Computed values

tetragonal scheelite BiVO4 (I41/a) by r2SCAN+D3 -> summed width of the hyperbolic frequency windows 215 cm-1, min. optical phonon freq. 64 cm-1